Simulation summary

Compound & Space group & Case & Theory & Remark & Result \\
\hline
anatase TiO$_{2}$ & I4$_{1}$/amd & Ar interstitial defect & r2SCAN with HSE06 band edges & - & zero phonon line (electron capture at charge +1) 2.29 eV; relaxation energy (electron capture at charge +1) 0.99 eV; mean phonon energy (electron capture at charge +1) 52 meV; classical barrier to nonradiative capture (electron capture at charge +1) 0.43 eV; emission peak if radiative (electron capture at charge +1) 1.30 eV; emission width at 300 K (electron capture at charge +1) 0.61 eV \\
GeAs2O4 & P21/c & Ge vacancy & r2SCAN with HSE06 band edges & further charges may be stable & zero phonon line (electron capture at charge -1) 2.31 eV; relaxation energy (electron capture at charge -1) 1.15 eV; mean phonon energy (electron capture at charge -1) 63 meV; lower bound on the Huang Rhys factor (electron capture at charge -1) 18.3; classical barrier to nonradiative capture (electron capture at charge -1) 0.29 eV; emission peak if radiative (electron capture at charge -1) 1.16 eV \\
ceria (CeO$_{2}$) & Fm$\bar{3}$m & F incorporated on the O sublattice & DD-RSH-CAM & further charges may be stable & zero phonon line (hole capture at charge 0) 3.34 eV; relaxation energy (hole capture at charge 0) 1.03 eV; mean phonon energy (hole capture at charge 0) 64 meV; lower bound on the Huang Rhys factor (hole capture at charge 0) 16.0; classical barrier to nonradiative capture (hole capture at charge 0) 1.30 eV; emission peak if radiative (hole capture at charge 0) 2.32 eV \\
NaCuZrS$_{3}$ & Cmcm & Nb incorporated on the Zr sublattice & r2SCAN with HSE06 band edges & - & zero phonon line (hole capture at charge 0) 0.80 eV; relaxation energy (hole capture at charge 0) 0.36 eV; mean phonon energy (hole capture at charge 0) 27 meV; lower bound on the Huang Rhys factor (hole capture at charge 0) 13.1; classical barrier to nonradiative capture (hole capture at charge 0) 0.14 eV; emission peak if radiative (hole capture at charge 0) 0.44 eV \\
InGa$_{3}$O$_{6}$ & Cm & Mg incorporated on the Ga sublattice, Wyckoff position 2a (0.49, 0, 0.52) & r2SCAN with HSE06 band edges & The perfect crystal gains by a distortion that a defect or a carrier set off in another calculation, so it is probably unstable at 0 K, and these numbers are for the undistorted form & zero phonon line (electron capture at charge 0) 1.81 eV; relaxation energy (electron capture at charge 0) 1.06 eV; mean phonon energy (electron capture at charge 0) 54 meV; emission width at 300 K (electron capture at charge 0) 0.64 eV \\
2H-WS$_{2}$ & P6$_{3}$/mmc & S vacancy & DD-RSH-CAM & - & zero phonon line (hole capture at charge -1) 1.19 eV; relaxation energy (hole capture at charge -1) 0.10 eV; mean phonon energy (hole capture at charge -1) 24 meV; lower bound on the Huang Rhys factor (hole capture at charge -1) 4.0; classical barrier to nonradiative capture (hole capture at charge -1) 3.08 eV; emission peak if radiative (hole capture at charge -1) 1.09 eV \\
Sr3GeO5 & P4/ncc & C on O's site, site 16g at 0.08 0.66 0.4 & r2SCAN with HSE06 band edges & - & zero phonon line (electron capture at charge +4) 2.56 eV; relaxation energy (electron capture at charge +4) 1.44 eV; mean phonon energy (electron capture at charge +4) 76 meV; lower bound on the Huang Rhys factor (electron capture at charge +4) 18.9 \\
KPt2S3 & R-3m & S vacancy & r2SCAN with HSE06 band edges & - & zero phonon line (electron capture at charge +1) 1.59 eV; relaxation energy (electron capture at charge +1) 0.26 eV; mean phonon energy (electron capture at charge +1) 21 meV; lower bound on the Huang Rhys factor (electron capture at charge +1) 12.1; classical barrier to nonradiative capture (electron capture at charge +1) 1.70 eV; emission peak if radiative (electron capture at charge +1) 1.33 eV \\